DFT results

With the RPA on a reaction (on r²SCAN's orbitals), we obtain for rhodium diarsenide (space group P21/c) a RPA energy release (−ΔE) for the O2 uptake reaction of 3.58 eV per molecule.